When a neutral fluorine vacancy (V_F) in orthorhombic Ba2Y(CO3)2F3 [Pbcn] (Wyckoff position 4c at (0, 0.1, 0.25), F-rich limit) is calculated with r2SCAN, the unrelaxed formation energy E_f is 6.71 eV and the total magnetic moment change ΔM is 1 μB.
We ran r2SCAN on the tetragonal LaCu2Si2(001) surface [I4/mmm] (terminated by a half layer of La, with Si beneath) and found that its surface energy γ is 1.70 J m-2.
When triclinic USe2Br2 [P-1] is calculated with r2SCAN+rVV10 shifted to the HSE06 gap, the n_∞ is 2.25, the high-frequency dielectric constant is 5.05, the n(589 nm) is 2.41, the optical birefringence (λ → ∞) is 0.154, the birefringence at a wavelength of 589 nm is 0.199 and the optical absorption edge at 1 μm⁻¹ (direct transitions only) is 2.31 eV.
When Cs2NpBr2Cl4 [I4/mmm] is calculated with r2SCAN+U, the VBM-referenced center of mass of the occupied Br 4p partial DOS is -1.00 eV, the electron occupation of the 3p subshell per chlorine atom is 5.4 and the VBM-referenced center of mass of the occupied Cl 3p partial DOS is -1.62 eV.
When tetragonal BaSi2P2 [P42mc] (temp. 300 K) is calculated with r2SCAN, the phonon thermal conductivity (κ_ph) is 3.4 W m-1 K-1, the κ_lat without phonon-isotope scattering is 3.4 W m-1 K-1, the lattice thermal conductivity including grain-boundary scattering (100 nm grains) is 1.6 W m-1 K-1, the thermal diffusivity of the lattice is 2.2 mm²/s, the constant-volume heat capacity is 1.52 MJ/(m³ K) and the heat-capacity-weighted anharmonic phonon linewidth as a percentage of frequency is 1.2.
When a phosphorus–hydrogen defect pair (P_Ge–H_i) in diamond-cubic Ge [Fd-3m] is calculated with HSE06 (remark: shallow levels aren't counted), the charge state with the lowest formation energy at every E_F in the gap is 0 e.
When orthorhombic ScNiP [Pnma] is calculated with r2SCAN, the mass density is 5.39 g/cc, the cohesive energy of the solid is 5.30 eV per atom and the electronic DOS g(E_F) is 0.05 per eV per atom.
We ran r2SCAN + spin-orbit coupling on monoclinic CdP4 [P21/c] (remark: The undoped crystal's own electrons and holes change the coefficient by 10 μV/K or more up to 10¹⁹ per cm³ at 900 K, and the second set's often at heavier doping and lower temperature too. Those values hang on the gap, and on giving electrons and holes the same relaxation time. r2SCAN usually makes a gap too narrow. HSE06 gives these bands a gap of 1.03 eV) and found that its intrinsic σ/τ along the most conductive axis at room temperature is 1.4e-05 ×10¹⁸ per Ω m s, its intrinsic σ/τ along the most conductive axis at 600 K is 0.017 ×10¹⁸ per Ω m s, its intrinsic σ/τ along the most conductive axis at 900 K is 0.25 ×10¹⁸ per Ω m s, its electrical conductivity divided by relaxation time (undoped, second-best conducting axis, 300 K) is 8.4e-06 ×10¹⁸ per Ω m s, its electrical conductivity divided by relaxation time (undoped, second-best conducting axis, 600 K) is 0.0097 ×10¹⁸ per Ω m s and its electrical conductivity divided by relaxation time (undoped, second-best conducting axis, 900 K) is 0.16 ×10¹⁸ per Ω m s.